Computed values

We ran GGA-PBEsol on FeCu in P4/mmm (remark: doubtful) and found that its nearest-neighbor distance averaged over all atoms is 2.460 Å and its unit-cell edge length c is 3.726 Å.
We ran GGA-PBEsol on FeCu2 in Fmmm (+1.5% biaxial strain in the (001) plane, other dimensions held) (remark: not the ground state) and found that its nearest-neighbor distance averaged over all atoms is 2.511 Å, its shortest Cu–neighbor distance in the first coordination shell is 2.511 Å and its distance from copper to the furthest atom in its first coordination sphere is 2.576 Å.
We ran r²SCAN on famatinite-type Cu3AsSe4 (+4.5% shear strain between [110] and [001]) and found that its nearest-neighbor distance averaged over all atoms is 2.384 Å, its shortest Se–neighbor distance in the first coordination shell is 2.373 Å and its distance from selenium to the furthest atom in its first coordination sphere is 2.492 Å.
We ran r²SCAN on Zr4NiCu in Cmmm (on the lattice of Zr4PdCu) and found that its nearest-neighbor distance averaged over all atoms is 2.866 Å and its average Ni-site bond length (12 nearest neighbors) is 2.989 Å.
We ran GGA-PBEsol on a (100)-oriented film of Pd7In (about 8 Å thick, with Cd for the outermost In) and found that its nearest-neighbor distance averaged over all atoms is 2.722 Å, its thickness excluding van der Waals radii is 6.208 Å and its nearest-neighbour separation between a substitutional atom and the host film is 2.824 Å.
When the Mg8Ag2In(010) surface in Imm2 (7.1 Å film) is calculated with r²SCAN, the nearest-neighbor distance averaged over all atoms is 2.832 Å, the geometric slab thickness excluding atomic radii is 5.831 Å and the separation of the closest pair of atoms is 2.741 Å.
We ran HSE on the ordered Cd0.4Zn0.6S0.8Se0.2(100) surface in Imm2 (5.9 Å film) and found that its nearest-neighbor distance averaged over all atoms is 2.367 Å, its geometric slab thickness excluding atomic radii is 4.525 Å and its separation of the closest pair of atoms is 2.295 Å.
We ran GGA-PBEsol on the MnCo4Ni4(100) surface in I4/mmm (11.1 Å film) and found that its nearest-neighbor distance averaged over all atoms is 2.391 Å, its geometric slab thickness excluding atomic radii is 9.720 Å and its separation of the closest pair of atoms is 2.308 Å.
We ran r²SCAN on the PdAu2Sn4(110) surface in C2/m (11.7 Å film) and found that its nearest-neighbor distance averaged over all atoms is 2.703 Å, its geometric slab thickness excluding atomic radii is 10.61 Å and its separation of the closest pair of atoms is 2.672 Å.
We ran r2SCAN+rVV10 on WOF4 in C2/c (on the lattice of ReOF4) and found that its nearest-neighbor distance averaged over all atoms is 1.802 Å and its average W-site bond length (5 nearest neighbors) is 1.829 Å.
We ran r²SCAN on ordered Mg0.75Hg0.25Se in P-43m (on the lattice of Mg3HgS4) and found that its nearest-neighbor distance averaged over all atoms is 2.462 Å and its average Se-site bond length (4 nearest neighbors) is 2.478 Å.
When AtCl3 in Cmc21 (+1.8% shear strain between [100] and [001]) is calculated with r2SCAN+D3(BJ), the nearest-neighbor distance averaged over all atoms is 2.534 Å, the shortest At–neighbor distance in the first coordination shell is 2.459 Å and the distance from astatine to the furthest atom in its first coordination sphere is 2.772 Å.
When TiGeO4 in Cmmm (on the lattice of HfGeO4) is calculated with r²SCAN, the nearest-neighbor distance averaged over all atoms is 1.970 Å and the average Ti-site bond length (6 nearest neighbors) is 2.013 Å.
When Ca2PtSe in P4/mmm (on the lattice of Ba2PtSe) is calculated with r²SCAN, the nearest-neighbor distance averaged over all atoms is 3.261 Å and the average Ca-site bond length (6 nearest neighbors) is 3.263 Å.
We ran GGA-PBEsol on the VCo2Ni(0001) surface in R-3m (17.9 Å film) (remark: doubtful) and found that its nearest-neighbor distance averaged over all atoms is 2.397 Å, its geometric slab thickness excluding atomic radii is 15.94 Å and its separation of the closest pair of atoms is 2.356 Å.
When the Hf2NbCN2(110) surface in I4mm (4.5 Å film) is calculated with r²SCAN, the nearest-neighbor distance averaged over all atoms is 2.158 Å, the geometric slab thickness excluding atomic radii is 2.433 Å and the separation of the closest pair of atoms is 2.081 Å.
We ran r²SCAN on Ni3In in P63/mmc (-2.4% uniaxial strain along [1-100], other dimensions held) and found that its nearest-neighbor distance averaged over all atoms is 2.491 Å, its shortest Ni–neighbor distance in the first coordination shell is 2.456 Å and its distance from nickel to the furthest atom in its first coordination sphere is 2.823 Å.
When the MnPtCuAl(110) surface in F-43m (8.5 Å film) is calculated with GGA-PBEsol, the nearest-neighbor distance averaged over all atoms is 2.549 Å, the geometric slab thickness excluding atomic radii is 6.591 Å and the separation of the closest pair of atoms is 2.516 Å.
We ran r²SCAN on Ta2O5 in Pmmn (remark: doubtful: two programs disagree under PBEsol) and found that its nearest-neighbor distance averaged over all atoms is 1.902 Å.
We ran r2SCAN+D3(BJ) on a 2D sheet of In2Ga4Te5Se in Cm (2 layers) and found that its nearest-neighbor distance averaged over all atoms is 2.600 Å, its thickness excluding van der Waals radii is 12.97 Å and its avg. interlayer spacing is 7.598 Å.
We ran r²SCAN on ordered GaAs0.5Sb0.5 in P3m1 (+2.4% uniaxial strain along [11-20], other dimensions held) and found that its nearest-neighbor distance averaged over all atoms is 2.535 Å, its shortest Ga–neighbor distance in the first coordination shell is 2.470 Å and its distance from gallium to the furthest atom in its first coordination sphere is 2.680 Å.
We ran r²SCAN on Sb2CrO2Te3 in I4/mmm (on the lattice of Sb2CrO2Se3) and found that its nearest-neighbor distance averaged over all atoms is 2.378 Å and its first-shell ⟨d⟩ at the Te site is 2.586 Å.
When the (11-20) surface of HfTi2C2N in P3m1 (7.8 Å film) is calculated with r²SCAN, the nearest-neighbor distance averaged over all atoms is 2.094 Å, the geometric slab thickness excluding atomic radii is 6.331 Å and the separation of the closest pair of atoms is 2.010 Å.
We ran r2SCAN+D3(BJ) on a 2D sheet of BiIn3Sb2Te9 in Cm (2 layers) and found that its nearest-neighbor distance averaged over all atoms is 2.952 Å, its thickness excluding van der Waals radii is 17.57 Å and its avg. interlayer spacing is 10.29 Å.
When Rb3ReO4 in Imm2 (on the lattice of Cs3ReO4) is calculated with GGA-PBEsol, the nearest-neighbor distance averaged over all atoms is 2.179 Å and the first-shell ⟨d⟩ at the Rb site is 2.818 Å.
When AuGeTaO5 in C2/c (on the lattice of AgGeTaO5) is calculated with r²SCAN, the nearest-neighbor distance averaged over all atoms is 1.880 Å and the average Au-site bond length (7 nearest neighbors) is 2.592 Å.
We ran r²SCAN on TiSi2C3 in Pmm2 (on the lattice of ZrSi2C3) and found that its nearest-neighbor distance averaged over all atoms is 1.968 Å and its average Ti-site bond length (4 nearest neighbors) is 2.073 Å.
When the Sr2MgAg(110) surface in P4/mmm (5.5 Å film) is calculated with r²SCAN, the nearest-neighbor distance averaged over all atoms is 3.204 Å, the geometric slab thickness excluding atomic radii is 3.144 Å and the separation of the closest pair of atoms is 3.161 Å.
We ran r²SCAN on the SrRh2Zn(10-10) surface in R-3m (7.6 Å film) and found that its nearest-neighbor distance averaged over all atoms is 2.567 Å, its geometric slab thickness excluding atomic radii is 6.353 Å and its separation of the closest pair of atoms is 2.408 Å.
We ran r²SCAN on the Zr3Ti3GeSi2(10-10) surface in P-62m (6.1 Å film) and found that its nearest-neighbor distance averaged over all atoms is 2.651 Å, its geometric slab thickness excluding atomic radii is 4.720 Å and its separation of the closest pair of atoms is 2.571 Å.
We ran r²SCAN on BaAs3 in P21/c (on the lattice of BaP3) and found that its nearest-neighbor distance averaged over all atoms is 2.584 Å and its first-shell ⟨d⟩ at the As site is 2.396 Å.